DFT results

- Ca3Ga2Al4 [C2/m]: DFT-r2SCAN gallium electric field gradient (Vzz) 5.70 ×10²¹ V/m², quadrupole asymmetry parameter for gallium 0.25, magnitude of the Ga quadrupole coupling constant 23.6 MHz, highest-frequency Ga NQR line 11.9 MHz
- trigonal C3NbSiW [P3m1]: r²SCAN-L formation energy 0.2 eV/atom
- tetragonal ordered Mg0.2Cd0.8O [I4/m]: SevenNet-l3i5 (machine-learned potential) (remark: without LO-TO splitting) top zone-centre optical mode 408 cm-1
- BaGeAs2 [C2/c]: r²SCAN+rVV10 energy separation ΔE to the next valence band 0.00 eV
- LaYSc2 [Amm2]: DFT-r2SCAN La 5d PDOS at EF (states/eV/La atom) 0.77, La 4f PDOS at EF (states/eV/La atom) 0.13, Y 4d PDOS at EF (states/eV/Y atom) 0.84, Sc 3d PDOS at EF (states/eV/Sc atom) 0.86
- hexagonal CaMg2 [P63/mmc]: DFT-r2SCAN (remark: without LO-TO splitting) top zone-centre optical mode 286 cm-1
- AlSb (100)/BiOF (001) interface, lattice match 2: r²SCAN+rVV10 interfacial work of separation 0.781 J m⁻², d_min (film–substrate) 1.82 Å, interface dipole 1.74 eV
- orthorhombic NbW2 [Cmmm]: DFT-HSE06 computed band gap 0.0 eV
- rhombohedral InPSZn [R3m], V_Zn defect: r²SCAN with HSE06 band edges (remark: further charges may be stable) trap level Et − Ev (−/2−) 0.73 eV, trap depth Ec − Et (−/2−) 0.97 eV
- Hf2Ni3CuAl2 [P3m1], neutral Ni interstitial, 32-atom cell: DFT (LDA) density of states N(E) averaged over approximately EF ± 0.4 eV 0.577 states/eV per atom
- CaYSe2 [P63/mmc]: DFT-HSE06 (remark: doubtful: it includes the strain energy of another functional's geometry) energy relative to the R-3m phase 49.80 meV/atom
- tetragonal MgPt9Zr2 [P4/mmm], +1% biaxial strain in the (110) plane: DFT-HSE06 volume per atom 16 Å^3/atom